DFT results

r²SCAN run on tetragonal VFe [P4/mmm] (remark: doubtful) finished: cell volume (Z = 1) = 24.75 Å³, volume per atom = 12.37 Å³
r²SCAN run on monoclinic LaCu2BiS4 [P2/m] finished: cell volume (8 atoms) = 167.9 Å³, volume per atom = 20.99 Å³
PET-MAD-S 1.6 (machine-learned potential) run on trigonal Al5GaP6 [P31m] finished: cell volume (12 atoms) = 246.5 Å³
r²SCAN run on hexagonal K2Ba [P6_3/mmc] finished: cell volume = 862.4 Å³, number of formula units Z = 4
GGA-PBE run on monoclinic In4TeSe2S [Cm] finished: cell volume = 473.4 Å³, number of formula units Z = 2
rVV10 run on rhombohedral ZnSe2C2O6F6 [R-3] finished: cell volume (hexagonal axes) = 730.6 Å³, number of atoms in the cell = 51, volume per atom = 14.33 Å³
r²SCAN run on Zn2GeO4 [Pbam] finished: cell volume (Z = 2) = 137.7 Å³
rVV10 run on monoclinic Ga2Ge2TeS [P2/m] finished: cell volume = 315.4 Å³, number of formula units Z = 2
r²SCAN run on tetragonal ScCoRu2C [P4/mmm] finished: cell volume = 63.15 Å³, number of atoms in the cell = 5
GGA-PBEsol run on hexagonal close-packed lutetium finished: cell volume = 55.07 Å³, number of atoms in the cell = 2, volume per atom = 27.54 Å³
MEAM (force field) run on L11 CoPt [R-3m] finished: cell volume (hexagonal axes, 6 atoms) = 81.72 Å³
r²SCAN run on WLi6 [Fm-3m] (remark: doubtful: a missing or small moment may come from starting with too little spin, or none) finished: cell volume = 538.3 Å³, number of atoms in the cell = 28
AM05 run on trigonal GeSiCSn [P3m1] finished: cell volume (Z = 1) = 73.98 Å³
PET-MAD-S 1.6 (machine-learned potential) run on tetragonal SrTiO3 [I4/mcm] finished: cell volume (Z = 4) = 238.1 Å³
r²SCAN run on tetragonal Cs4PtH4 [I4/mmm] finished: cell volume = 522.0 Å³, number of formula units Z = 2, volume per atom = 29.00 Å³
GGA-PBEsol run on rhombohedral ScCuSe2 [R-3m] finished: cell volume (hexagonal axes, 12 atoms) = 292.2 Å³